Calculated properties

According to PET-MAD, harmonic, on a structure that the potential relaxed and DFT didn't, orthorhombic AlCu3P2 [Pmm2] has an upper edge divided by lower edge of the lowest-frequency gap in the phonon spectrum computed with a machine-learning force field (1 without a gap) of 1, a zero-point vibrational energy (ZPVE) from a machine-learning interatomic potential of 40.7 meV atom⁻¹ and a MLIP vibrational entropy S_vib at 298 K of 174.6 J/(mol K).
According to DFT-r2SCAN, cubic AuPdCa2 [Fm-3m] has a wavenumber of the lowest-lying optical phonon at the Brillouin zone centre (negative if imaginary) of 54.83 1/cm, a coefficient of linear expansion at 300 K averaged over the three principal axes of 20.09 ppm/K, an overall Grueneisen parameter (T = 300 K) of 1.941, a Cp (300 K) of 101.36 J/(mol K) and an entropy at 298.15 K of 181.60 J/(mol K).